First-principles data

- K₂ZnPbO₄ (#10): DFT (r2SCAN) formation energy from the elements -1.42 eV atom⁻¹
- LaMg₄Ga₃ (#123): DFT (r2SCAN) maximum phonon energy 36 meV
- Sr2Ag2Al3 (C2/m): DFT (r2SCAN) avg. Bader charge (Sr) 1.29 e, avg. Bader charge (Ag) -1.72 e, avg. Bader charge (Al) 0.29 e
- Ru₂TaIn (#123), 99Ru nuclear gamma resonance (NGR) spectrum: DFT (r2SCAN) Ru isomer shift relative to Ru metal -0.36 mm/s, Ru quadrupole interaction eQV_zz -0.30 mm/s, zz component of the Ru electric-field-gradient tensor in its principal axis system -3.90 ×10²¹ V/m², asymmetry parameter of the electric field gradient at Ru 0.00
- CaAgAu (#44): DFT (r2SCAN) ⟨V_Bader⟩(Ca) 14.4 Å³, ⟨V_Bader⟩(Ag) 24.2 Å³, ⟨V_Bader⟩(Au) 29.1 Å³
- La₁₂Zn₅Sn (#71): DFT (r2SCAN) computed band-gap energy 0.00 eV
- Mg₆Pd₇Al₁₆ (#225): DFT (r2SCAN) avg. Bader charge (Mg) 1.48 e, avg. Bader charge (Pd) -3.89 e, avg. Bader charge (Al) 1.15 e
- AuNb₂Te₄ (#12): r²SCAN+rVV10 zz component of the Nb electric-field-gradient tensor in its principal axis system -4.51 ×10²¹ V/m², asymmetry parameter of the electric field gradient at Nb 0.23, magnitude of e²qQ/h at the Nb site 34.9 MHz, frequency of the uppermost Nb NQR line 5.79 MHz
- Na₈GeSi₆O₁₈ (#166): DFT (r2SCAN) computed lowest direct bandgap 5.16 eV
- Sr₂RhPt₃ (#166): DFT (r2SCAN) ⟨V_Bader⟩(Sr) 16.5 Å³, ⟨V_Bader⟩(Rh) 19.5 Å³, ⟨V_Bader⟩(Pt) 21.7 Å³
- AsSe₂ (#5), As monovacancy, on the 4c site with fractional coordinates (0.18, 0.91, 0.06): r²SCAN+rVV10 with HSE06 band edges (remark: From another starting structure this defect rearranged the whole cell, so a lower form exists, its energies are upper limits, and its levels may be wrong) charge-state transition level (−1/+1) referenced to the VBM 0.69 eV, charge-state transition level (−1/+1) under the CBM 1.08 eV
- In₂SiF₆ (#69): r²SCAN+rVV10 zz component of the In electric-field-gradient tensor in its principal axis system -7.20 ×10²¹ V/m², asymmetry parameter of the electric field gradient at In 0.35, magnitude of e²qQ/h at the In site 134 MHz, frequency of the uppermost In NQR line 22.2 MHz, zz component of the Si electric-field-gradient tensor in its principal axis system 1.43 ×10²¹ V/m², asymmetry parameter of the electric field gradient at Si 0.10
- Sr₂MgO₂ClBr (#107): DFT-PBEsol Debye temperature from elastic wave velocities 347.7 K
- K₄CaBr₆ (#167): r²SCAN+rVV10 energy above the convex hull 8 meV atom⁻¹, E_coh per atom 3.42 eV atom⁻¹, mass per unit volume 3.06 g/cm3
- magnesium sulfite (MgSO₃) (#148): DFT (r2SCAN) bulk modulus B 79 GPa
- Zr3WIn2C2 (P3m1): DFT (r2SCAN) computed band-gap energy 0.00 eV
- MnTe (F-43m): r²SCAN+rVV10 maximum integrated spin magnetization within an atomic sphere 4.34 Bohr magnetons; vs measured: MnTe (NiAs type, P63/mmc): ordered moment = 5 μB (for Mn)
- LaAgTiO4 (P4/nmm), holes: r²SCAN + SOC Seebeck coefficient (1e+18 cm⁻³ doping, 600 K) 738 uV/K, Seebeck coefficient (1e+19 cm⁻³ doping, 600 K) 540 uV/K, Seebeck coefficient (1e+20 cm⁻³ doping, 600 K) 342 uV/K, Seebeck coefficient (1e+21 cm⁻³ doping, 600 K) 154 uV/K
- ordered CdCuS₁.₇₅Se₀.₂₅ (#156): DFT (r2SCAN) lowest zone-center optical phonon frequency (negative if imaginary) 16.87 cm^-1
- Ba₃GeO₅ (#130): DFT (r2SCAN) Ba 5p PDOS per atom integrated over occupied states 5.9, normalized first moment of the occupied Ba 5p projected density of states about the VBM -11.37 eV, Ge 4s PDOS per atom integrated over occupied states 0.5, normalized first moment of the occupied Ge 4s projected density of states about the VBM -6.96 eV, Ge 4p PDOS per atom integrated over occupied states 1.0, normalized first moment of the occupied Ge 4p projected density of states about the VBM -4.23 eV
- γ-diindium triselenide (#169): hybrid DFT (HSE06) ε∞ 6.54, index of refraction 2.56, birefringence magnitude 0.021, sub-bandgap reflectance 0.192, electronic polarizability αe 22.4 Å³ per formula unit; vs measured: In2Se3 (phase not stated): electronic permittivity = 9.53
- TiW3 (Immm): DFT (r2SCAN) ρ (I ∥ a) at room temperature 9.7 μΩ-cm, b-axis resistivity at room temperature 11 μΩ-cm, resistivity ρc at room temperature 16 μΩ-cm
- Li3AlSiO5 (Pna21): DFT (r2SCAN) stiffness coefficient c44 67.0 GPa, stiffness coefficient c55 57.5 GPa, stiffness coefficient c66 55.5 GPa
- Sr₃SnSe₄ (#123), conduction-band electrons: HSE06 + SOC Seebeck coefficient (1e+18 cm⁻³ doping, 900 K) -509 uV/K, Seebeck coefficient (1e+19 cm⁻³ doping, 900 K) -333 uV/K, Seebeck coefficient (1e+20 cm⁻³ doping, 900 K) -148 uV/K
- La₃NiInS₇ (#173), at a temperature of 600 K: DFT (r2SCAN) lattice thermal conductivity κL 0.74 W m⁻¹ K⁻¹, lattice contribution to thermal conductivity in the isotopically pure limit 0.74 W m⁻¹ K⁻¹, lattice thermal conductivity at a crystallite size of 100 nm 0.64 W m⁻¹ K⁻¹, phonon thermal diffusivity 0.43 mm²/s, CV 1.72 MJ/(m³ K), heat-capacity-weighted anharmonic linewidth (% of frequency) 6.3
- ordered AgAlS₀.₅Se₁.₅ (#5), (100) slab, slab thickness = 10.8 Å: rVV10 computed band-gap energy 1.55 eV
- Tl₂Ag₂SnTe₄ (#13): DFT (r2SCAN) cell volume per atom 32.1 Å³/atom
- TaMo₆ (#148): PET-OMat-S (machine-learned potential) bulk modulus B 242 GPa
- Li₂NpF₈ (#139): DFT (r2SCAN) energy above the convex hull 144 meV atom⁻¹, E_coh per atom 4.43 eV atom⁻¹, mass per unit volume 5.00 g/cm3, formation energy with SOC -3.123 eV atom⁻¹
- Co₂NiZnN (#123): r²SCAN + SOC mL(Ni) with spins along the c direction 0.014 Bohr magnetons, mL(N) with spins along the c direction 0.004 Bohr magnetons, Co orbital magnetic moment (spin quantization axis along a) 0.046 Bohr magnetons, N orbital magnetic moment (spin quantization axis along a) 0.003 Bohr magnetons
- Ba₃Pd₃Sn (#63): DFT (r2SCAN) Ba 5d projected DOS at the Fermi level (states/eV per Ba atom) 0.58, Pd 4d projected DOS at the Fermi level (states/eV per Pd atom) 0.26, Sn 5s projected DOS at the Fermi level (states/eV per Sn atom) 0.046, Sn 5p projected DOS at the Fermi level (states/eV per Sn atom) 0.87
- Ti2Pd5Pt (Pbam): DFT (r2SCAN) λ at the reflectance dip 460 nm, dip reflectivity R_dip 56 %